Simulation summary

HSE predicts that BiTaF8 in P21/m, no. 11 has a calculated layer band gap of 6.69 eV. r²SCAN predicts that a complex of an interstitial H atom and substitutional Sb (H_i–Sb_Si) in Si has a transition level above valence band (+2/0) of -0.15 eV. vdW-DF2 predicts that a freestanding sheet of NbSn2PtS8 in P2/m, no. 10 (1-layer) has a cleavage energy of 0.3 J/m². r²SCAN predicts that Sr4CaGe3 in I4/mcm has a states at the Fermi level per eV per atom of its element (Sr 4d) of 0.067, a states at the Fermi level per eV per atom of its element (Ca 3d) of 0.072, a states at the Fermi level per eV per atom of its element (Ge 4s) of 0.00 and a states at the Fermi level per eV per atom of its element (Ge 4p) of 0.15. r²SCAN predicts that MgMn2P2 in P-3m1, no. 164 has a density of states within about 0.2 eV of the Fermi level of 0.547 states/eV per atom, a spin polarisation near the Fermi level of -4.31 % and a largest spin moment on one atom of 2.757 μB. HSE predicts that NaLiZn2F6 in C2/c has a calculated band gap of 6.7 eV. r²SCAN gives La2(CN2)NCl in Cmmm, no. 65 (temp. 600 K) an isochoric heat capacity of 2.03 MJ/(m³ K). r²SCAN gives CuSbTe in P213, no. 198 an absorption of a small sphere in water (400 to 700 nm) of 13 μm²/μm³ and an absorption of a small sphere in water (700 to 1350 nm) of 4.6 μm²/μm³. r²SCAN gives La5Pd2Bi in I4/mcm, no. 140 a site moments (Pd) of 0.03 μB. r²SCAN with HSE06 band edges gives Al substituting for Ti (AlTi) in Sr6TiO8 in Fm-3m, no. 225 (remark: further charges may be stable) a zero phonon line (electron capture at charge 0) of 3.41 eV, a relaxation energy (electron capture at charge 0) of 1.21 eV, a mean phonon energy (electron capture at charge 0) of 50 meV, a lower bound on the Huang Rhys factor (electron capture at charge 0) of 24.0, a classical barrier to nonradiative capture (electron capture at charge 0) of 1.01 eV and an emission peak if radiative (electron capture at charge 0) of 2.21 eV. LDA gives the MgZrNi2 (010) surface in Amm2, no. 38 (film thickness 5.0 Å) a work function of 4.2 eV. r²SCAN predicts that ZrMnCu4 in F-43m has a unscreened plasma energy of free electrons of 4.13 eV, a lowest plasmon of 10.71 eV, a plasmonic quality −ε1/ε2 at 633 nm of 0.09, a sunlight absorbed by an opaque piece of 40 %, a daylight through a 10 nm film of 23 % and a mean interband ε2 from 800 to 2500 nm of 38. r²SCAN+rVV10 with HSE06 band edges predicts that Mn on Mg's site in Mg2HgSe3 in Cc (site 4a at 0 0.08 0) has a unpaired electrons (charge +2) of 3 and a unpaired electrons (charge 0) of 5. r²SCAN gives CaPd4In2Sn in R-3m, no. 166 an elastic constant (C11) of 154 GPa, an elastic constant (C12) of 81.9 GPa, an elastic constant (C13) of 79.7 GPa, an elastic constant (C33) of 136 GPa, an elastic constant (C44) of 19.2 GPa and an elastic constant (C14) of -5.7 GPa. r²SCAN predicts that La2ScN3 in Pmmn, no. 59 has a density of 6.20 g/cm³, an energy above competing phases of 71 meV/atom and a cohesive energy of 6.05 eV/atom. r²SCAN gives La2Pt4SnSb3 in P-4m2, no. 115 a unscreened plasma energy of free electrons of 4.05 eV, a least unscreened plasma energy over polarisations of 3.05 eV, a lowest plasmon of 13.45 eV, a sunlight absorbed by an opaque piece of 47 %, a daylight through a 10 nm film of 27 % and a width of hyperbolic range of 0.00 eV.